Computed values

Within r2SCAN, hexagonal CrSi2 is found to have a cell volume V (9 atoms) of 104.3 Å³ and a volume per atom of 11.59 Å³.
Within r²SCAN+D4, 2H delafossite AgAlO2 is found to have a cell volume V (Z = 2) of 87.13 Å³.
PdPtCu2O4 in No. 10 was studied in r2SCAN, where its cell volume V (8 atoms) equals 88.61 Å³.
AuCu2GaS4 in C2 was studied in PBEsol, where its cell volume V (Z = 2) equals 298.8 Å³ and its volume per atom equals 18.68 Å³.
Rb2Hf2O5 in No. 123 was studied in SevenNet-0 (machine-learned potential), where its cell volume V equals 152.1 Å³, its number of atoms in the cell equals 9 and its volume per atom equals 16.90 Å³.
Within SCAN, Sc3NiAl5 in No. 189 is found to have a cell volume V of 157.2 Å³, a number of atoms in the cell of 9 and a volume per atom of 17.47 Å³.
TlYI4 in No. 60 was studied in r2SCAN, where its cell volume V (24 atoms) equals 1145 Å³.
Ag2RhO2 in No. 164 was studied in r2SCAN, where its cell volume V (Z = 1) equals 69.15 Å³.
CoAu4Cu3 in No. 47 was studied in r2SCAN, where its cell volume V equals 117.0 Å³, its number of atoms in the cell equals 8 and its volume per atom equals 14.63 Å³.
Within r2SCAN, CsCu2Br3 in No. 63 is found to have a cell volume V of 704.9 Å³ and a number of formula units Z of 4.
InGaO3 in No. 148 was studied in SevenNet-0 (machine-learned potential), where its cell volume V (hexagonal axes) equals 347.9 Å³ and its number of formula units Z equals 6.
Within PET-OMat-S (machine-learned potential), Pd4Se3S5 in No. 146 is found to have a cell volume V (hexagonal axes) of 674.1 Å³ and a number of formula units Z of 3.
In3ScAl2Sb6 in No. 25 was studied in HISS, where its cell volume V (12 atoms) equals 392.9 Å³.
K12Au5Bi in No. 71 was studied in r2SCAN, where its cell volume V equals 1431 Å³ and its number of formula units Z equals 2.
Li2YTl in No. 225 was studied in r2SCAN, where its cell volume V (16 atoms) equals 316.6 Å³.
Pd7Ag in No. 225 was studied in PBEsol, where its cell volume V equals 472.8 Å³ and its number of atoms in the cell equals 32.
Within r2SCAN, Cu2NiAg in No. 216 is found to have a cell volume V (16 atoms) of 202.4 Å³.
Within r2SCAN, CsNaLi2Te2 in No. 99 is found to have a cell volume V of 197.7 Å³ and a number of formula units Z of 1.
Within r2SCAN, Pb3SnS2Se2 in No. 123 is found to have a cell volume V of 220.3 Å³, a number of formula units Z of 1 and a volume per atom of 27.54 Å³.
TaW5 in No. 65 was studied in PET-OMat-S (machine-learned potential), where its cell volume V equals 197.4 Å³ and its number of formula units Z equals 2.
Within r2SCAN, Nb2OsIrSn2 in R3m is found to have a cell volume V (hexagonal axes, Z = 3) of 360.0 Å³ and a volume per atom of 20.00 Å³.
Within PET-MAD-S 1.6 (machine-learned potential), Mo4ZnGaC2 in No. 187 is found to have a cell volume V (Z = 1) of 106.4 Å³ and a volume per atom of 13.30 Å³.
SnGeS2 in No. 31 was studied in rVV10, where its cell volume V equals 192.5 Å³, its number of formula units Z equals 2 and its volume per atom equals 24.06 Å³.
Within r²SCAN+U, CrVO4 in No. 31 is found to have a cell volume V (Z = 4) of 238.8 Å³ and a volume per atom of 9.950 Å³.